A 2D form of TaWMoS₆ (Cm) (layer number N = 1) was studied in r2SCAN+rVV10, where its cleavage energy equals 0.4 J m⁻². Within r2SCAN+rVV10, AlOBr (Pmmn) is found to have a calculated density of 4.15 g/cm3, a formation energy with respect to competing phases of 50 meV atom⁻¹ and an atomisation energy per atom of 5.07 eV atom⁻¹. Within PBEsol, YAu (Pm3̄m) (constrained to the YCu lattice) is found to have a D(E) averaged from about 0.2 eV below to about 0.2 eV above EF of 0.627 states/eV per atom and an average electron speed at the Fermi level of 6.291 10⁵ m/s. Within r2SCAN, SrZrF₆ (P4₂/m) is found to have a calculated density of 4.01 g/cm3, a formation energy with respect to competing phases of 45 meV atom⁻¹ and an atomisation energy per atom of 5.71 eV atom⁻¹. Within HSE06, KCd₄P₃ (P4/mmm) is found to have a computed Eg of 0.9 eV. CaFeAsH (P4/nmm) was studied in r2SCAN, where its formation energy from the elements equals -0.7 eV atom⁻¹. HfTc₃B (Pm3̄m) was studied in r2SCAN, where its maximum local moment m_max equals 0.49 Bohr magnetons, its magnetisation μ0M equals 0.36 T, its Fermi-level spin polarization magnitude equals 31 % and its FM stabilisation energy against the most favourable competing order equals 26.4 meV per magnetic atom. Pt₂Cu₃ (P3̄m1) was studied in r2SCAN (remark: without LO-TO splitting), where its maximum zone-center phonon frequency (no LO-TO splitting) equals 253 1/cm. Within r2SCAN+U, Li2CrO3 (R3m) is found to have a maximum local moment m_max of 2.44 Bohr magnetons, a magnetisation μ0M of 0.00 T and a FM stabilisation energy against the most favourable competing order of -25 meV per magnetic atom. Within HSEsol, KAuS₂ (Pmmm) is found to have a net magnetic moment μ of 0.0 μ_B/atom. A 2D form of ordered WSe₁.₅Te₀.₅ (P2₁/m) (layer number N = 1) was studied in PBE+D3(BJ), where its cleavage energy equals 0.6 J m⁻². Within r2SCAN, Ti₂GeN₄ (Fd3̄m) is found to have a calculated density of 5.08 g/cm3, an atomisation energy per atom of 5.75 eV atom⁻¹ and a N(EF) of 0.06 per eV per atom. Ca₂PI (R3̄m) was studied in mBJ, where its electron band mass equals 0.52 m_0. GeSiO3 (R-3) was studied in rev-vdW-DF2, where its V/N equals 12 Å³/atom. Ge₅C₃ (P4̄3m) was studied in PBEsol, where its calculated density equals 5.795 g/cm3, its average nearest-neighbor distance equals 2.080 Å, its cell length a equals 4.854 Å, its average bond length from Ge to its 4 closest atoms equals 2.138 Å and its average bond length from C to its 4 closest atoms equals 2.054 Å. Within r2SCAN0, BeZnS₂ (P4̄m2) (uniaxial ε_[100] = +1%, ε⊥ = 0) is found to have a computed minimum vertical band gap of 5.100 eV.